DFT results

compound & space group & theory & result \\
\hline
Cr$_{3}$Ni & No. 223 & r²SCAN & absolute value of the nuclear quadrupole coupling constant of nickel 14.3 MHz; position of the highest-frequency peak in the nickel NQR spectrum 7.13 MHz \\
HfTiSb & No. 189 & r²SCAN & E$_{form}$ -0.55 eV atom⁻¹ \\